DyRh₂B₂C (space group I4/mmm) was studied in DFT-r2SCAN, where its formation energy equals -0.7 eV per atom.
HfMnRh₂ (space group P4/mmm) was studied in DFT-r2SCAN, where its formation energy equals -0.8 eV per atom.
Within r2SCAN+rVV10, La₄Ir₂Se (space group R-3m) is found to have a formation energy of -1.1 eV per atom.
Within RPA@PBEsol, TiSTe (space group P-6m2) (remark: doubtful: it includes the strain energy of another functional's geometry) is found to have a formation energy of -0.9 eV per atom.
Ti2Fe2Ru2GaAl (space group P-4m2) was studied in DFT-r2SCAN, where its formation energy equals -0.5 eV per atom.
Within DFT-r2SCAN, Mg₂CrO₄ (space group Fd-3m) is found to have a formation energy of -2.6 eV per atom.
Within DFT-r2SCAN, TiPdIn₂ (space group P4/mmm) is found to have a formation energy of -0.4 eV per atom.
Cs₂Cd₂OSe₂ (space group C2/m) was studied in DFT-r2SCAN, where its formation energy equals -1.2 eV per atom.
Within DFT-HSE06, SrH₂CdO₂Cl₂ (space group P3m1) is found to have a formation energy of -1.7 eV per atom.
RhIn2 (space group Fm-3m) was studied in DFT-PBEsol, where its formation energy equals -0.3 eV per atom.
Zr6InAl (space group P4/mmm) was studied in DFT-r2SCAN, where its formation energy equals -0.3 eV per atom.
Within DFT-r2SCAN, YPtGa2 (space group Cmcm) is found to have a formation energy of -1.0 eV per atom.
GaSiPN₄ (space group I2₁2₁2₁) was studied in DFT-r2SCAN, where its formation energy equals -0.8 eV per atom.
CuTcF7 (space group C2/c) was studied in DFT-r2SCAN, where its formation energy equals -2.1 eV per atom.
Within DFT-r2SCAN, CrFeIr₆ (space group P-6m2) is found to have a formation energy of -0.1 eV per atom.
Sc₂Co₃Sn (space group P6₃/mmc) was studied in DFT-r2SCAN, where its formation energy equals -0.3 eV per atom.
Ga₇AlP₈ (space group F-43m) was studied in DFT-r2SCAN, where its formation energy equals -0.5 eV per atom.
CuN3 (space group I41/a) was studied in DFT-PBE, where its formation energy equals 0.6 eV per atom. As measured, CuN3 (I41/a) has a formation enthalpy of 280.3 kJ/mol (298.15 K).
diiron nitride (space group P-1) was studied in DFT-r2SCAN, where its formation energy equals 0.0 eV per atom. Experiment gives Fe2N (phase not stated) a formation enthalpy of -3.8 kJ/mol (298 K).
Within r2SCAN+rVV10, La₄ZnTe₃ (space group Cmmm) is found to have a formation energy of -1.4 eV per atom.
Within PET-MAD-S 1.6 (machine-learned potential), Al2WMo (space group P4mm) is found to have a formation energy of -0.2 eV per atom.
Within DFT-r2SCAN, Ca₂TmNbO₆ (space group Imm2) is found to have a formation energy of -3.3 eV per atom.
Sr₂Lu₂AgAuS₆ (space group Amm2) was studied in MS0, where its formation energy equals -1.6 eV per atom.
BaHgSn (space group P6₃/mmc) was studied in r2SCAN+rVV10, where its formation energy equals -0.7 eV per atom.